| Formula | Symmetry | Case | expt. | Theory | Remark | Result |
|---|---|---|---|---|---|---|
| CuRh2Se4 | Fd-3m | - | - | r²SCAN | - | density 7.11 g/cm³; energy above competing phases -41 meV/atom; cohesive energy 4.04 eV/atom; states at Fermi level 0.76 per eV per atom |
| Sm2Al3O6N | P-421m, No. 113 | - | - | r²SCAN | - | density 5.29 g/cm³; energy above competing phases 93 meV/atom |
| Sc2Rh3Hg2 | P4/mmm | - | - | r²SCAN | - | density 10.32 g/cm³; cohesive energy 4.22 eV/atom; states at Fermi level 0.321 per eV per atom |
| non-crystalline 83SiO2·17K2O | - | - | - | r²SCAN+rVV10 | a learned potential made the glass | density 2.242 g/cm³; Young's modulus 39.760 GPa; mean coordination of the cations 4.718; mean bond length 2.132 Å; formation energy -2.845 eV/atom |
| SrLiSF | P4/nmm | - | - | r²SCAN | - | density 3.455 g/cm³; mean distance to the nearest neighbour 2.454 Å; lattice constant a 3.985 Å; lattice constant c 8.814 Å; mean distance from the Li site to its 4 nearest neighbours 2.449 Å |
| Hf3Si5 | Cmcm | - | - | r²SCAN | - | density 8.56 g/cm³; energy above competing phases 10 meV/atom; cohesive energy 5.94 eV/atom; states at Fermi level 0.26 per eV per atom |
| BaCaCu8As4 | C2/m | - | - | r²SCAN | - | density 6.692 g/cm³; mean distance to the nearest neighbour 2.529 Å; lattice constant a 8.077 Å; lattice constant b 8.189 Å; lattice constant c 7.666 Å; β of the conventional cell 105.3 ° |
| Ca3Sc2Cr2As2O5 | I4/mmm, No. 139 | - | - | GGA-PBEsol | - | density 4.336 g/cm³; mean distance to the nearest neighbour 2.248 Å; lattice constant a 3.989 Å; lattice constant c 26.18 Å; mean distance from the Ca site to its first shell of neighbours 2.727 Å |
| D022-type Ni3Al | - | - | Ni3Al (Pm-3m): density 7.5 g/cm³ | GGA-PBEsol | - | density 7.700 g/cm³; mean distance to the nearest neighbour 2.469 Å; lattice constant a 3.601 Å; lattice constant c 6.756 Å; mean distance from the Ni site to its 12 nearest neighbours 2.494 Å |
| BaLaCuO2(BO3) | P4bm | - | - | r²SCAN | - | density 6.12 g/cm³; energy above competing phases -16 meV/atom; cohesive energy 6.09 eV/atom |
| Ba3SrMg4 | Im-3m, No. 229 | - | - | GGA-PBEsol | - | density 3.243 g/cm³; mean distance to the nearest neighbour 3.675 Å; lattice constant a 8.486 Å; mean distance from Ba to its 8 nearest neighbours 3.675 Å; mean distance from Sr to its 8 nearest neighbours 3.675 Å |
| B19 MoIr | - | - | - | revTPSS | - | density 16.45 g/cm³; states at Fermi level 0.67 per eV per atom |
| HfMn | Pm-3m, No. 221 | - | - | r²SCAN | - | density 10.86 g/cm³; energy above competing phases 142 meV/atom; cohesive energy 4.80 eV/atom; states at Fermi level 1.65 per eV per atom |
| Ca2Pd3PtSn4 | P-4m2, No. 115 | - | - | r²SCAN | - | density 7.96 g/cm³ |
| Ta3O5F4 | P21, No. 4 | - | - | r²SCAN | - | density 6.32 g/cm³; energy above competing phases 12 meV/atom; cohesive energy 6.72 eV/atom; states at Fermi level 0.29 per eV per atom |
| Eu3Ag2 | P4/mbm | - | - | r²SCAN | - | density 7.26 g/cm³ |
| non-crystalline 37Ta2O5·38.4TiO2·24.7SiO2 | - | - | - | r²SCAN+rVV10 | a learned potential made the glass | density 5.620 g/cm³; Young's modulus 81.600 GPa; mean coordination of the cations 5.121; mean bond length 1.882 Å; formation energy -3.061 eV/atom |
| WMo2BC | Cmcm, No. 63 | no spin | - | r²SCAN | - | density 11.40 g/cm³; cohesive energy 6.83 eV/atom; states at Fermi level 0.42 per eV per atom |
| HfZrTi2Mn8 | R3m | - | - | r²SCAN | - | density 7.34 g/cm³; cohesive energy 4.06 eV/atom; states at Fermi level 0.65 per eV per atom |
| Ba2SrFeN3 | P4/nmm, No. 129 | - | - | r²SCAN | - | density 5.16 g/cm³; energy above competing phases 298 meV/atom; cohesive energy 4.02 eV/atom; states at Fermi level 0.67 per eV per atom |
| NaFeI4 | I-4 | - | - | r²SCAN+U+rVV10 | - | density 3.82 g/cm³; energy above competing phases 102 meV/atom |
| Sc2Rh4Au2B | I4/mmm, No. 139 | - | - | r²SCAN | - | density 11.25 g/cm³; mean distance to the nearest neighbour 2.254 Å; lattice constant a 5.783 Å; lattice constant c 8.002 Å; mean distance from the Au site to its first shell of neighbours 2.139 Å |
| YPtTiTe5 | C2/m, No. 12 | - | - | r²SCAN+rVV10 | - | density 7.17 g/cm³; energy above competing phases 81 meV/atom; cohesive energy 4.38 eV/atom; states at Fermi level 0.10 per eV per atom |
| SbNOF6 | P1 | - | - | r²SCAN+rVV10 | - | density 3.74 g/cm³; energy above competing phases -61 meV/atom; cohesive energy 3.67 eV/atom |
| β-Mo2N | - | - | density 9.3 g/cm³ (β, tetragonal) | r²SCAN | - | density 9.53 g/cm³; energy above competing phases 44 meV/atom; cohesive energy 5.67 eV/atom; states at Fermi level 0.68 per eV per atom |
| MgBeBN | P63/mmc, No. 194 | - | - | r²SCAN | - | density 2.89 g/cm³; energy above competing phases 41 meV/atom; cohesive energy 4.91 eV/atom; states at Fermi level 0.08 per eV per atom |
| TiCrCuAl | F-43m | - | - | GGA-PBEsol | - | density 5.97 g/cm³; energy above competing phases 286 meV/atom; states at Fermi level 1.33 per eV per atom |
| Li2CoN | Immm, No. 71 | - | - | r²SCAN | - | density 3.11 g/cm³; energy above competing phases 19 meV/atom; cohesive energy 3.53 eV/atom |
| K4LaNp3O12 | C2/m, No. 12 | - | - | r²SCAN+U | - | density 6.14 g/cm³ |
| NaLi2Ru6O12 | P-6 | - | - | r²SCAN | - | density 6.57 g/cm³ |
| Sc6Se5S | C2/m, No. 12 | - | - | r²SCAN | - | density 4.80 g/cm³; energy above competing phases 14 meV/atom; cohesive energy 5.20 eV/atom; states at Fermi level 0.12 per eV per atom |
| Li2Sc(HPO4)(PO4) | P21 | - | - | r²SCAN | - | density 2.80 g/cm³; energy above competing phases -2 meV/atom; cohesive energy 5.44 eV/atom |